Q: What does DFT (PBEsol) give for HfPd3 (space group Pm-3m)?
A: The conventional cell volume (4 atoms) is 61.93 Å³ and the volume per atom is 15.48 Å³.

Q: What does r2SCAN meta-GGA give for Ca2TiGeO6 (space group P21/c)?
A: The cell volume is 215.2 Å³ and the number of formula units Z is 2.

Task: estimate the SevenNet-0 (machine-learned potential) result for ZrMo6P4 (space group P-6m2).
Answer: conventional cell volume 165.8 Å³ and number of formula units Z 1

Q: What does PBE+D3(BJ) give for GeAsSbSe4 (space group R3m)?
A: The unit cell volume (hexagonal axes) is 475.9 Å³, the number of formula units Z is 3 and the volume per atom is 22.66 Å³.

Q: What does r2SCAN meta-GGA give for β-BiTaO4?
A: The volume of the conventional unit cell (24 atoms) is 326.9 Å³.

Task: estimate the PET-OMat-S (machine-learned potential) result for ordered SrRu2Si1.5Ge0.5 (space group Amm2).
Answer: conventional cell volume (20 atoms) 376.6 Å³

Q: What does r2SCAN meta-GGA give for CsHO (space group Cmc21)?
A: The volume of the conventional unit cell is 222.4 Å³, the number of formula units Z is 4 and the volume per atom is 18.53 Å³.

Q: What does SevenNet-l3i5 (machine-learned potential) give for ordered Mg0.25Zn0.75O (space group R3m)?
A: The cell volume (hexagonal axes, 24 atoms) is 296.5 Å³ and the volume per atom is 12.35 Å³.

Q: What does DFT (PBE) give for YPt2Sn (space group P63/mmc)?
A: The volume of the unit cell (Z = 2) is 164.6 Å³.

Task: estimate the PET-MAD-S 1.6 (machine-learned potential) result for YSeF (space group P63/mmc).
Answer: cell volume V (Z = 2) 110.4 Å³

Task: estimate the MACE-MPA-0 (machine-learned potential) result for Ba2ZnMoO6 (space group Fm-3m).
Answer: volume of the unit cell (40 atoms) 557.2 Å³ and volume per atom 13.93 Å³

Task: estimate the r2SCAN meta-GGA result for Sr2BiSbO4BrCl (space group Pm).
Answer: cell volume V (Z = 1) 222.5 Å³

Q: What does r²SCAN+rVV10 give for RbNaBeBr4 (space group P21/m)?
A: The unit cell volume is 404.3 Å³, the number of atoms in the cell is 14 and the volume per atom is 28.88 Å³.

Q: What does r2SCAN meta-GGA give for MgPt5Si (space group P4/mmm)?
A: The unit-cell volume is 107.6 Å³ and the number of formula units Z is 1.

Q: What does r2SCAN meta-GGA give for SrIrIn4 (space group Pmma)?
A: The unit cell volume (Z = 2) is 290.6 Å³.

Task: estimate the DFT (PBE) result for Hg2SnF6 (space group P-31m).
Answer: volume of the conventional unit cell (9 atoms) 159.4 Å³

Q: What does MACE-MPA-0 (machine-learned potential) give for SrMgO2 (space group P3121)?
A: The unit-cell volume (Z = 3) is 188.9 Å³ and the volume per atom is 15.74 Å³.

Task: estimate the optB88-vdW result for SrP6 (space group Pm-3m).
Answer: volume of the conventional unit cell (7 atoms) 205.9 Å³

Task: estimate the r2SCAN meta-GGA result for ThAl3 (space group I4/mmm).
Answer: cell volume (8 atoms) 176.5 Å³

Q: What does r2SCAN meta-GGA give for InScNAs (space group P3m1)?
A: The unit cell volume is 82.16 Å³ and the number of atoms in the cell is 4.

Q: What does rVV10 give for VPt4Se8Te2 (space group P3m1)?
A: The cell volume V (15 atoms) is 342.6 Å³.

Task: estimate the PET-OMat-S (machine-learned potential) result for TaAl (space group P-6m2).
Answer: volume of the unit cell (2 atoms) 34.47 Å³ and volume per atom 17.23 Å³

Task: estimate the HISS result for MnWB (space group P4/mbm) (remark: doubtful).
Answer: unit cell volume (Z = 4) 147.4 Å³

Q: What does DFT (PBE) give for Sc3In2GaN6 (space group R3)?
A: The unit-cell volume (hexagonal axes) is 520.8 Å³ and the number of atoms in the cell is 36.